First-principles data

[MACE-MPA-0+D3(BJ) (machine-learned potential)] Na₃TeO₃F₃ (R3): lowest zone-center optical phonon frequency (negative if imaginary) = 125.3 cm-1
[optB88-vdW] Sr₂CuO₃ (Immm): lowest zone-center optical phonon frequency (negative if imaginary) = 118.8 cm-1